In3AlN3As in Pm
functional: PET-OMat-S (machine-learned potential)
unit cell volume (8 atoms): 144.8 Å³

WMo2Se6 in P-6m2
functional: r2SCAN+D4
unit cell volume (Z = 1): 192.9 Å³
volume per atom: 21.43 Å³

ZrRu6Si4 in P-6m2
functional: r2SCAN+rVV10
unit cell volume: 154.5 Å³
number of atoms in the cell: 11
volume per atom: 14.05 Å³

In2Ga3N3As2 in Cm
functional: PET-OMAD-S (machine-learned potential)
unit cell volume (20 atoms): 334.9 Å³

4H-Ge in P63/mmc
functional: r²SCAN
unit cell volume: 182.5 Å³
number of atoms in the cell: 8
volume per atom: 22.81 Å³

K2Ag2ZrS4 in C222
functional: r²SCAN
unit cell volume: 479.3 Å³
number of formula units Z: 2

InO (indium monoxide) in I4/mmm
functional: PET-OMAD-S+D3(BJ) (machine-learned potential)
unit cell volume: 143.2 Å³
number of atoms in the cell: 8

Na2Mn2As2O7(AsO4) in C2
functional: r2SCAN+U
unit cell volume: 495.4 Å³
number of formula units Z: 2

TaNbCu3Al3 in P4mm
functional: r2SCAN+SOC
unit cell volume (Z = 1): 117.0 Å³

PbTiS3 in P4mm
functional: PET-OMAD-S (machine-learned potential)
remark: doubtful: it relaxed to a cell whose proportions differ from the given one's by over 8%
unit cell volume: 112.2 Å³
number of formula units Z: 1
volume per atom: 22.43 Å³

CsCl-type cesium auride
functional: LDA
unit cell volume: 66.85 Å³
number of atoms in the cell: 2

PtTiN2 in R-3m
functional: PBEsol
unit cell volume (hexagonal axes): 123.3 Å³
number of atoms in the cell: 12

CdPb4Se3Te2 in Cm
functional: r²SCAN
unit cell volume (20 atoms): 603.7 Å³

RbPr(CO3)2 in C2/c
functional: r²SCAN
unit cell volume (Z = 4): 588.8 Å³
volume per atom: 14.72 Å³

CaBeO2 in P3121
functional: r²SCAN
unit cell volume (Z = 3): 125.8 Å³
volume per atom: 10.48 Å³

rock-salt gadolinium phosphide
functional: r²SCAN
unit cell volume (Z = 4): 189.5 Å³

K4ZnPAs in R3m
functional: LDA
unit cell volume (hexagonal axes, 21 atoms): 678.9 Å³

Sr3HfSn12O16 in P1
functional: r²SCAN
unit cell volume: 601.3 Å³
number of atoms in the cell: 32

chalcopyrite AGSe
functional: PBE
unit cell volume: 413.5 Å³
number of formula units Z: 4

D019 MoCo3
functional: PBE
unit cell volume (8 atoms): 92.10 Å³

Na2Be2AsP in C2/m
functional: PET-MAD-S 1.6+D3(BJ) (machine-learned potential)
unit cell volume (24 atoms): 414.4 Å³

orthorhombic indium molybdate
functional: HSE06
unit cell volume (Z = 4): 1281 Å³

nevskite (bismuth monoselenide)
functional: GFN1-xTB (tight binding)
unit cell volume: 320.4 Å³
number of atoms in the cell: 12

TaMoGa in I4mm
functional: HSE12s+SOC
unit cell volume (6 atoms): 96.44 Å³

CrRh3 in P63/mmc
functional: r²SCAN
unit cell volume: 108.1 Å³
number of atoms in the cell: 8

V6MoSi in Pm-3
functional: r²SCAN
unit cell volume (8 atoms): 107.5 Å³

GaVO4 (gallium vanadate) in I-4
functional: r²SCAN
unit cell volume (Z = 2): 234.0 Å³
volume per atom: 19.50 Å³

Al3In5O12 in Imm2
functional: PBEsol
unit cell volume: 467.7 Å³
number of atoms in the cell: 40

Co3ZnGa3 in P21/m
functional: r²SCAN
unit cell volume: 179.8 Å³
number of formula units Z: 2
volume per atom: 12.84 Å³

Mg2ZnN2 in I4/mmm
functional: PBE
unit cell volume (10 atoms): 122.1 Å³

Zr4CoAu in I422
functional: EAM (force field)
unit cell volume (12 atoms): 246.2 Å³
volume per atom: 20.52 Å³

silicon-II
functional: PET-OMAD-S (machine-learned potential)
unit cell volume (4 atoms): 60.18 Å³
volume per atom: 15.04 Å³